{"compound": "Li2LaS3", "space_group": "#164", "method": "DFT (r2SCAN)", "cell volume (6 atoms) [Å³]": 126.1}